Calculated properties

Compound; Symmetry; System; Theory; Result
alpha-P3N5; C2/c; Si on N's site, site 8f at 0.14 0.36 0.9; DFT-HSE06; "acceptor ionization energy (-/0) 1.65 eV; (-/0) thermodynamic transition level below the conduction band edge 3.41 eV"
trigonal HfS₂ (0001) on hexagonal Sr₃GaN₃ (0001); -; -; r²SCAN+rVV10 with HSE06 band edges; "valence band lineup (HfS₂ measured from Sr₃GaN₃) -1.31 eV; conduction band lineup (HfS₂ measured from Sr₃GaN₃) -0.89 eV"